{"formula": "AgInGa4Te8", "sg": "C2", "case": "(001) surface, ending in Te over AgGa, from the bulk band edges", "xc": "r²SCAN+rVV10", "surface electron affinity [eV]": 5.0}